Nb3Al3C (space group Fd-3m) was studied in DFT-r2SCAN, where its total magnetic moment equals 0.00 μB/formula unit.
LiAuCl2 (space group P63/mmc) was studied in r2SCAN+rVV10, where its total magnetic moment equals 0.00 μB/formula unit.
Mo2IrB3 (space group Cmcm) was studied in r2SCAN+rVV10, where its total magnetic moment equals 0.00 μB/formula unit.
Nb2TeSe3 (space group P3m1) was studied in r2SCAN+rVV10, where its total magnetic moment equals 1.7 μB/formula unit.
MnTi6C3O6 (space group P-31m) was studied in DFT-r2SCAN (remark: the magnetic order is undecided), where its total magnetic moment equals 0.00 μB/formula unit.
W7Tc5Zn2Si22 (space group Cmmm) was studied in DFT-PBEsol, where its total magnetic moment equals 0.00 μB/formula unit.
Within DFT-r2SCAN, Rh3TlC (space group Pm-3m) is found to have a total magnetic moment of 0.00 μB/formula unit.
Within DFT-PBEsol, Li2ReO4 (space group Cmce) is found to have a total magnetic moment of 0.00 μB/formula unit.
Hg3In2Te2O12 (space group Pn-3) was studied in r2SCAN+rVV10, where its total magnetic moment equals 0.00 μB/formula unit.
ThScPd (space group Pnma) was studied in DFT-r2SCAN, where its total magnetic moment equals 0.00 μB/formula unit.
Ga5Ti6O16 (space group R-3m) was studied in DFT-r2SCAN (remark: the magnetic order is undecided), where its total magnetic moment equals 0.00 μB/formula unit.
Within DFT-PBEsol, Nb4W5Co (space group P4/mmm) (remark: another spin order may be lower) is found to have a total magnetic moment of 1.32 μB/formula unit.
HfCrSi (space group P4/nmm) was studied in DFT-r2SCAN, where its total magnetic moment equals 0.00 μB/formula unit.
Within DFT-HSE06, WPt2Co (space group Ama2) (remark: another spin order may be lower) is found to have a total magnetic moment of 1.94 μB/formula unit.
Within r2SCAN+rVV10, YOI (space group P4/nmm) is found to have a total magnetic moment of 0.00 μB/formula unit.
HfVO4 (space group P21) was studied in DFT (LDA) (remark: another spin order may be lower), where its total magnetic moment equals 1.00 μB/formula unit.
YMn2P2 (space group I4/mmm) was studied in DFT-r2SCAN, where its total magnetic moment equals 0.00 μB/formula unit.
Cs2KSrF5 (space group I4mm) was studied in DFT-r2SCAN, where its total magnetic moment equals 0.00 μB/formula unit.
Within DFT-PBEsol, Sr2RuSnO6 (space group P4/mmm) is found to have a total magnetic moment of 0.00 μB/formula unit.
Within PW91, Cs2CuF6 (space group Fm-3m) is found to have a total magnetic moment of 1.00 μB/formula unit.
CaMgBe4P4 (space group P-3m1) was studied in DFT-r2SCAN, where its total magnetic moment equals 0.00 μB/formula unit.
Within DFT-r2SCAN, MnAg3 (space group P4/nmm) (remark: other calculations of this phase find no net moment) is found to have a total magnetic moment of 3.87 μB/formula unit.
Within DFT-r2SCAN, InTiO (space group C2) is found to have a total magnetic moment of 0.00 μB/formula unit.
Gd3Ni2Rh2Si4 (space group Immm) was studied in DFT-r2SCAN, where its total magnetic moment equals 0.00 μB/formula unit.
Within DFT-r2SCAN, BiSbTe3 (space group Pnma) is found to have a total magnetic moment of 0.00 μB/formula unit.
Within HSEsol, Mg7Cd8BeTe8Se8 (space group P1) is found to have a total magnetic moment of 0.00 μB/formula unit.
Within DFT-r2SCAN, BaCo2O3 (space group I41/amd) is found to have a total magnetic moment of 0.00 μB/formula unit.
Within r2SCAN+U+rVV10, Cr3Si4O12 (space group C2) (remark: the magnetic order is undecided) is found to have a total magnetic moment of 2.00 μB/formula unit.
Within DFT-r2SCAN, Sc3AlO6 (space group R-3) is found to have a total magnetic moment of 0.00 μB/formula unit.
Within r2SCAN+D4, WSeS (space group P-3m1) is found to have a total magnetic moment of 0.00 μB/formula unit.
MnS2 (space group Pnnm) was studied in rev-vdW-DF2 (remark: not the ground state), where its total magnetic moment equals 0.92 μB/formula unit.
ScIn2CrO6 (space group R3) was studied in AK13 (remark: other calculations of this phase find no net moment), where its total magnetic moment equals 3.0 μB/formula unit.